* CuAu-ordered GaAlAs<sub>2</sub> in P-4m2: DFT (PBE) cell volume V 94.60 Å³, number of formula units Z 1, volume per atom 23.65 Å³
* orthorhombic Rb<sub>2</sub>Pt<sub>3</sub>Se<sub>4</sub> in Fmmm: optB88-vdW cell volume V (36 atoms) 971.1 Å³
* hexagonal GeS<sub>2</sub> (germanium disulfide) in P6<sub>3</sub>/mmc: DFT-LDA cell volume V 104.4 Å³, number of atoms in the cell 6
* cubic LiTaRuGe in F-43m: PET-MAD-S 1.6+D3(BJ) (machine-learned potential) cell volume V 222.0 Å³, number of formula units Z 4, volume per atom 13.87 Å³
* trigonal CsYHg<sub>2</sub>Cd<sub>2</sub> in P-3m1: DFT (r2SCAN) cell volume V (6 atoms) 192.5 Å³, volume per atom 32.08 Å³
* chalcopyrite cadmium germanium phosphide: DFT (PBEsol) cell volume V (16 atoms) 353.6 Å³
* orthorhombic PbSn<sub>2</sub>Se<sub>3</sub> in Immm: DFT (PBEsol) cell volume V 323.8 Å³, number of formula units Z 2
* rhombohedral ScAl<sub>3</sub>O<sub>6</sub> in R-3: DFT (r2SCAN) cell volume V (hexagonal axes, 30 atoms) 293.8 Å³, volume per atom 9.792 Å³
* Ta2NbAl9 in Fmmm: DFT (PBE) cell volume V (Z = 4) 767.7 Å³
* cubic Al<sub>3</sub>GaSb<sub>4</sub> in P-43m: DFT (PBE) cell volume V 241.6 Å³, number of formula units Z 1
* ZrTi3Re4 in Im-3m: DFT (PBEsol) cell volume V 245.9 Å³, number of formula units Z 2, volume per atom 15.37 Å³
* AlNbO4 in I41md: DFT (r2SCAN) cell volume V 247.2 Å³, number of atoms in the cell 24